With r²SCAN, we obtain for RhPdAgIn in F-43m, no. 216 a partial DOS of Rh 4d states at E_F per eV and Rh atom of 0.30, a partial DOS of Pd 4d states at E_F per eV and Pd atom of 0.077, a partial DOS of Ag 4d states at E_F per eV and Ag atom of 0.055, a partial DOS of In 5s states at E_F per eV and In atom of 0.034 and a partial DOS of In 5p states at E_F per eV and In atom of 0.17.
With r²SCAN, we obtain for Sc8Se3S4 in C2/m, no. 12 a partial DOS of Sc 3d states at E_F per eV and Sc atom of 0.75, a partial DOS of Se 4p states at E_F per eV and Se atom of 0.051 and a partial DOS of S 3p states at E_F per eV and S atom of 0.039.
With r²SCAN, we obtain for Zr2Pt3Al5 in Cmc21, no. 36 a partial DOS of Zr 4d states at E_F per eV and Zr atom of 0.79, a partial DOS of Pt 5d states at E_F per eV and Pt atom of 0.15 and a partial DOS of Al 3p states at E_F per eV and Al atom of 0.24.
Calculations on TaIr5Ga4 in P4/mmm with r²SCAN yield a partial DOS of Ta 5d states at E_F per eV and Ta atom of 0.65, a partial DOS of Ir 5d states at E_F per eV and Ir atom of 0.24, a partial DOS of Ga 4s states at E_F per eV and Ga atom of 0.047 and a partial DOS of Ga 4p states at E_F per eV and Ga atom of 0.074.